{"compound": "NaV(NH₃)O₃", "space_group": "P6₃, No. 173", "method": "r²SCAN shifted to the HSE06 gap", "refractive index at 589 nm (across c)": 1.89, "refractive index at 589 nm (along c)": 1.61}
{"compound": "C₁₃H₁₇BO₃", "space_group": "P1̄, No. 2", "method": "r²SCAN+rVV10 shifted to the HSE06 gap", "refractive index at 589 nm (at 43° from c)": 1.50, "refractive index at 589 nm (at 29° from a)": 1.70, "refractive index at 589 nm (at 37° from b)": 1.83}